Computed values

AlRu2Si in P4/mmm, tetragonal was studied in r2SCAN, where its density of states within about 0.4 eV of the Fermi level equals 0.358 states/eV per atom.